First-principles data

* beta-Al2TiO5 (space group Cmcm), at 300 K: r²SCAN lattice thermal conductivity (kL) 13 W/mK, κL (isotopically pure) 13 W/mK, κph with boundary scattering for 100 nm grains 6.7 W/mK, lattice thermal diffusivity αL 4.5 mm²/s, volumetric heat capacity at constant volume 2.76 MJ/(m³ K), heat-capacity-weighted anharmonic linewidth-to-frequency ratio in percent 2.4; vs expt.: thermal conductivity = 2 W/(m K) (tialite, ceramic, sintered at 1500 C, density only 2.9-3.0 g/cm3)
* Co2GeO4 (space group R-3m), at 600 K: r2SCAN+U lattice thermal conductivity (kL) 10 W/mK, κL (isotopically pure) 10 W/mK, κph with boundary scattering for 100 nm grains 6.8 W/mK, lattice thermal diffusivity αL 2.8 mm²/s, volumetric heat capacity at constant volume 3.71 MJ/(m³ K), heat-capacity-weighted anharmonic linewidth-to-frequency ratio in percent 3.1
* YInTeO6 (space group P-31c), at 300 K: r²SCAN lattice thermal conductivity (kL) 9.2 W/mK, κL (isotopically pure) 9.3 W/mK, κph with boundary scattering for 100 nm grains 5.3 W/mK, lattice thermal diffusivity αL 3.9 mm²/s, volumetric heat capacity at constant volume 2.37 MJ/(m³ K), heat-capacity-weighted anharmonic linewidth-to-frequency ratio in percent 1.1
* Gd7O12Y (space group I212121, No. 24), evaluated at temperature T = 300 K: r²SCAN lattice thermal conductivity (kL) 9.1 W/mK, κL (isotopically pure) 9.2 W/mK, κph with boundary scattering for 100 nm grains 4.2 W/mK, lattice thermal diffusivity αL 4.2 mm²/s, volumetric heat capacity at constant volume 2.20 MJ/(m³ K), heat-capacity-weighted anharmonic linewidth-to-frequency ratio in percent 1.5
* 3R-WSe2 (space group R3m), at 600 K: r2SCAN+rVV10 lattice thermal conductivity (kL) 19 W/mK, κL (isotopically pure) 19 W/mK, κph with boundary scattering for 100 nm grains 10 W/mK, lattice thermal diffusivity αL 9.5 mm²/s, volumetric heat capacity at constant volume 1.96 MJ/(m³ K), heat-capacity-weighted anharmonic linewidth-to-frequency ratio in percent 0.49
* baddeleyite-type HfO2, evaluated at temperature T = 600 K: r²SCAN lattice thermal conductivity along the a axis 5.9 W/mK, phonon thermal conductivity along b 6.7 W/mK, lattice thermal conductivity along [001] 5.2 W/mK
* O4SiZn2 (space group I-42m, No. 121), evaluated at temperature T = 300 K: r²SCAN lattice thermal conductivity along the a axis 18 W/mK, phonon thermal conductivity along b 18 W/mK, lattice thermal conductivity along [001] 24 W/mK
* Ba2Se3Zn (space group Pnma, No. 62), evaluated at temperature T = 600 K: r2SCAN+rVV10 lattice thermal conductivity along the a axis 0.67 W/mK, phonon thermal conductivity along b 1.1 W/mK, lattice thermal conductivity along [001] 0.70 W/mK